Simulation summary

[AMSET (on r²SCAN's bands)] MgZnTe2 [Pmn2_1]: μe in the photovoltaic cell = 325.9 cm²/Vs, hole mobility μp in the solar cell = 38.4 cm²/Vs